First-principles data

r2SCAN+rVV10 predicts that Eu2SrNa3Sb3 (Amm2) has a states at Fermi level with spin-orbit coupling of 0.08 per eV per atom.
DFT-r2SCAN predicts that CaAgTeF (P4/nmm) has an electron mass (in the ab plane) of 0.27 m_e and an electron mass (along c) of 0.33 m_e.
DFT-r2SCAN predicts that BaPdGe2 (Pmmn) has a mean interband ε2 from 800 to 2500 nm of 12.
r2SCAN+rVV10 predicts that Zr2P4O11F6 (C2/m) has a formation energy of -3.0 eV/atom.
DFT-HSE06 gives Ba2Cu3VS6 (C2/c) a magnetic moment of 0.0 μB/atom.
DFT-r2SCAN predicts that Ga9Ir2Sc3 (Immm) has a formation energy of -0.6 eV/atom.
DFT-r2SCAN predicts that PdCo2Se4 (C2/m) has a states at the Fermi level per eV per atom of its element (Co 3d) of 0.58, a states at the Fermi level per eV per atom of its element (Pd 4d) of 0.67 and a states at the Fermi level per eV per atom of its element (Se 4p) of 0.37.
DFT-r2SCAN gives TaNi12In3 (P4/mmm) a nearest neighbours (Ni–Ni) of 2.54 Å, a nearest neighbours (Ta–Ni) of 2.54 Å and a nearest neighbours (Ni–In) of 2.60 Å.
r2SCAN+rVV10 gives C16H17BrN2O4 (P-1) a volume of 10 Å³/atom.
DFT-HSE06 gives Os2Pb3O8 (P2/m) a magnetic moment of 0.0 μB/atom.
DFT-r2SCAN gives NiCr4 (Fmmm) a volume of 12 Å³/atom.
DFT-r2SCAN predicts that the 4H-SiC–Ti0.8Ga0.2O1.9 interface (remark: a learned potential made the glass) has an insulator density of 3.48 g/cm³ and an insulator's optical permittivity of 4.27.
r2SCAN+rVV10 predicts that SbP2 (C2/m) (remark: metallic, and in good metals electrons carry most of the heat) has a bulk over shear modulus of 1.92, a longitudinal sound speed of 3.48 km/s, a transverse sound speed of 1.93 km/s, a mean sound speed of 2.15 km/s, a Debye temperature of 219 K and a minimum lattice thermal conductivity of 0.48 W/(m K).
DFT-r2SCAN gives Ti3GeN (Cmcm) a bulk modulus of 180 GPa.
r2SCAN+rVV10 gives Ga5As3Se3 (Pmm2) an energy above hull of 7 meV/atom, a cohesive energy of 3.50 eV/atom and a density of 5.17 g/cm³.
DFT-HSE06 predicts that MnHgCu2S4 (I-42m) has a theoretical band gap of 0.0 eV.
DFT-r2SCAN predicts that AlInCu2Se3S(100) surface (P1) has a surface energy of 0.4 J/m2.
DFT-HSE06 gives the Ag_i defect in Al50N50 glass (mean value for the sites sampled) (remark: this method missed its lab check in oxides; a learned potential made the glass; only 1 of 6 sites gave a value) a vertical level above valence band (charge +1 to 0) of 3.87 eV and a vertical level below conduction band (charge +1 to 0) of -0.14 eV.
r2SCAN + SOC gives LiBaAs (P-6m2) (remark: The undoped crystal's own electrons and holes change the coefficient by 10 μV/K or more up to 10¹⁸ per cm³ at 900 K, and the second set's often at heavier doping and lower temperature too. Those values hang on the gap, and on giving electrons and holes the same relaxation time. r2SCAN usually makes a gap too narrow. HSE06 gives these bands a gap of 1.20 eV) a undoped conductivity over relaxation time (a, 600 K) of 0.00013 ×10¹⁸ per Ω m s, a undoped conductivity over relaxation time (a, 900 K) of 0.0077 ×10¹⁸ per Ω m s, a undoped conductivity over relaxation time (c, 600 K) of 0.00077 ×10¹⁸ per Ω m s and a undoped conductivity over relaxation time (c, 900 K) of 0.032 ×10¹⁸ per Ω m s.
r2SCAN+rVV10 gives amorphous Ti84Ga16 oxide (remark: a learned potential made the glass) a density of 4.120 g/cm³, a Young's modulus of 127.451 GPa, a mean coordination of the cations of 5.512, a mean bond length of 1.933 Å and a formation energy of -3.104 eV/atom.
r2SCAN+rVV10 predicts that SnKCsSeS2 (C2/m) has a mean Bader basin volume (Cs) of 39.0 Å³, a mean Bader basin volume (K) of 22.8 Å³, a mean Bader basin volume (Sn) of 19.5 Å³, a mean Bader basin volume (Se) of 44.8 Å³ and a mean Bader basin volume (S) of 37.2 Å³.
DFT-r2SCAN gives Al3Ba2O6F (P-1) a formation energy of -3.4 eV/atom.
DFT-r2SCAN gives Ti6CO2 (Pnnm) a nearest neighbours (Ti–O) of 2.09 Å and a nearest neighbours (Ti–C) of 2.10 Å.
r2SCAN+U gives orthorhombic NiEuO3 perovskite a density of 7.91 g/cm³.